Computed values

r2SCAN gives CeHo3S6 (P21/m) (at 300 K) a third-order force as a percentage of the second-order force for classical thermal displacements of 17, a percentage contribution of four-phonon processes to the scattering of heat-carrying phonons of 4 and a Wigner coherence term as a percentage of total κ_L of 6.
HSE06+D3(BJ) predicts that monoclinic C10H16N2O3Se4 (C2/c) has an electron effective mass of 4.65 mₑ.
HSE06 gives the Zn_{Si}-Sb_{Si} associate in diamond cubic Si a (0/-) charge transition level above the VBM of 0.30 eV and a (0/-) charge transition level below the CBM of 0.84 eV.
r2SCAN+U predicts that a randomly substituted solid solution of CaVxFe1−xO3 (x = 0.75) (Pnma) has a mixing energy of -43.6 meV atom⁻¹, a solid-solution interaction parameter W of -1.163 eV per shared site, a crystal density of 4.28 g cm⁻³ and a unit-cell volume increase over the Vegard value of 1.2 %.